DFT results

formula  space group  method  DOS at E_F with SOC [per eV per atom]
Sr2Pt3ZnSb4  P-4m2  r2SCAN  0.30